- monoclinic lanthanum copper silicide La2CuSi2 (space group C2/m): r2SCAN hydrostatic bulk modulus 52.3 GPa
- monoclinic lithium scandium pyrophosphate (space group P2_1): r2SCAN hydrostatic bulk modulus 50.2 GPa
- SrY4Si3O13 (space group P63): r2SCAN hydrostatic bulk modulus 140 GPa
- BaBiMgF7 (space group P21/c): r2SCAN hydrostatic bulk modulus 44.8 GPa
- orthorhombic Ge2ON2 (space group Imm2): r2SCAN hydrostatic bulk modulus 79.0 GPa
- tetragonal nickel gallium selenide Ni6GaSe2 (space group I4mm): r2SCAN hydrostatic bulk modulus 131 GPa
- monoclinic Sr8CuGa2 intermetallic (space group C2/m): r2SCAN hydrostatic bulk modulus 17.6 GPa
- hexagonal Sm7Rh3 intermetallic (space group P6_3mc): r2SCAN hydrostatic bulk modulus 52.9 GPa
- La8Bi5Te (space group I-4): r2SCAN+rVV10 hydrostatic bulk modulus 49.0 GPa
- tetragonal La4Mg3Ag intermetallic (space group P4/mmm): r2SCAN hydrostatic bulk modulus 37.7 GPa
- cubic gallium aluminum nitride GaAl3N4 (space group P-43m): r2SCAN hydrostatic bulk modulus 207 GPa
- cubic strontium bismuth oxide Sr4Bi6O19 (space group I23): r2SCAN hydrostatic bulk modulus 54.5 GPa
- tetragonal barium indium hydride Ba9In4H (space group I4/m): r2SCAN hydrostatic bulk modulus 18.4 GPa